{"compound": "VAu2", "space_group": "Immm", "method": "DFT (r2SCAN)", "44 component of the elastic stiffness tensor in Voigt notation [GPa]": 78.2, "55 component of the elastic stiffness tensor in Voigt notation [GPa]": 68.0, "66 component of the elastic stiffness tensor in Voigt notation [GPa]": 100}
{"compound": "MgHgZn2Te4", "space_group": "Amm2", "system": "ε_biax = -1% in the (010) plane", "method": "DFT (PBEsol)", "strain energy [meV atom⁻¹]": 1.621, "average in-plane normal stress (+ tensile, − compressive) [GPa]": -0.791}
{"compound": "ZnAlB", "space_group": "P-3m1", "method": "DFT (r2SCAN)", "CIELAB lightness L*": 89, "CIELAB red-green coordinate a*": 1, "colour coordinate b*": -3, "C*ab": 3}
{"compound": "calcium peroxide", "space_group": "C2/c", "method": "DFT (r2SCAN)", "volumetric mass density [g cm⁻³]": 3.16, "decomposition energy ΔEd (compound minus competing phases) [meV atom⁻¹]": -2, "E_coh [eV per atom]": 4.73, "observed": "CaO2 (I4/mmm): density 3.23 g/cm³"}
{"compound": "Fr3Pu2Cl8", "space_group": "P-1", "method": "r²SCAN+rVV10", "shortest Pu–Cl bond length [Å]": 2.76, "shortest Fr–Cl bond length [Å]": 3.39}
{"compound": "RhIrIn2", "space_group": "Pmmm", "method": "DFT (r2SCAN)", "DOS at EF [per eV per atom]": 0.29}
{"compound": "Ca2TaCrC2N2", "space_group": "P63/mmc", "system": "double counting: fixed, bands: r2scan, kelvin: 600", "method": "r²SCAN+DMFT at 600 K with a fixed double counting, paramagnetic", "DMFT gap in the paramagnetic phase [eV]": 0.0, "DMFT mass enhancement 1/Z": 1.47, "Sommerfeld constant per formula unit calculated within DMFT [mJ/(mol K²)]": 11.3, "DMFT long-time local moment along one axis in the paramagnetic state, maximum over sites [μ_B]": 0.52, "largest instantaneous local magnetic moment along one axis from DMFT [μ_B]": 1.92}
{"compound": "Ge (110) contacted by Pd2Ga", "method": "DFT (r2SCAN)", "interfacial energy per unit area (γ_int) [J/m^2]": 0.56}
{"compound": "Mg2PdO4(201) surface", "space_group": "Cmmm", "system": "O termination above Mg2PdO2, from the bulk band edges", "method": "DFT (r2SCAN)", "surface electron affinity [eV]": 4.0}
{"compound": "LaNiB3O7", "space_group": "Cmme", "system": "at 600 K", "method": "r²SCAN+U", "lattice thermal conductivity κL [W/(m K)]": 6.1, "phonon thermal conductivity of the isotopically pure crystal [W/(m K)]": 6.1, "κL at 100 nm grain size [W/(m K)]": 4.9, "lattice heat diffusivity [mm²/s]": 1.6, "isochoric heat capacity Cv [MJ/(m³ K)]": 3.80, "heat-capacity-weighted anharmonic linewidth (% of frequency)": 2.3}
{"compound": "NaTl2CuTe2", "space_group": "Ibam", "method": "r²SCAN+rVV10", "mean Bader atomic volume of sodium [Å^3]": 9.4, "mean Bader atomic volume of thallium [Å^3]": 33.6, "mean Bader atomic volume of copper [Å^3]": 15.3, "mean Bader atomic volume of tellurium [Å^3]": 40.2}
{"compound": "C2H10Ga2Ge4N2O12", "space_group": "P-1", "method": "r²SCAN+rVV10", "24 component of the elastic stiffness tensor in Voigt notation [GPa]": 3.4, "25 component of the elastic stiffness tensor in Voigt notation [GPa]": 5.3, "26 component of the elastic stiffness tensor in Voigt notation [GPa]": 3.7, "34 component of the elastic stiffness tensor in Voigt notation [GPa]": -6.7, "35 component of the elastic stiffness tensor in Voigt notation [GPa]": 37.4, "36 component of the elastic stiffness tensor in Voigt notation [GPa]": 6.3}
{"compound": "orthorhombic SiP", "space_group": "Cmc21", "method": "r²SCAN+rVV10", "highest lattice vibrational frequency [cm⁻¹]": 553, "average phonon frequency ⟨ω⟩ [cm⁻¹]": 324, "ΘD from the first moment of the phonon DOS [K]": 621, "width of the largest phonon bandgap [cm⁻¹]": 23, "vibrational zero-point energy [meV atom⁻¹]": 60.2, "specific heat at constant volume at 298 K [J/(g K)]": 0.676}
{"compound": "Ti2Ru3Sb2", "space_group": "R3m", "system": "evaluated at temperature T = 300 K", "method": "DFT (r2SCAN)", "lattice thermal conductivity κL [W/(m K)]": 11, "phonon thermal conductivity of the isotopically pure crystal [W/(m K)]": 12, "κL at 100 nm grain size [W/(m K)]": 6.9, "lattice heat diffusivity [mm²/s]": 5.0, "isochoric heat capacity Cv [MJ/(m³ K)]": 2.29, "heat-capacity-weighted anharmonic linewidth (% of frequency)": 0.39}
{"compound": "CaAg2In3", "space_group": "Immm", "method": "DFT (r2SCAN)", "Ag–Ag nearest-neighbor distance [Å]": 2.73, "shortest Ag–In bond length [Å]": 2.76, "shortest Ca–Ag bond length [Å]": 3.23}
{"compound": "scheelite-structured LiYF4 (101) covered by Cu (111)", "method": "r²SCAN+rVV10", "remark": "this method failed a lab check: a work of adhesion's change between two substrates", "interfacial cleavage energy [J/m^2]": 0.440, "metal–substrate work of adhesion Wa (not exceeding 2σ_metal) [J/m^2]": 0.438, "contact angle [deg]": 140}